First-principles data

Within r2SCAN, trigonal Hf2ZrC3 (P-3m1) is found to have a λ_ep⟨(ħω)²⟩ with the r²SCAN functional of 474 meV² and a logarithmic average phonon frequency ω_log in r2SCAN of 39.4 meV.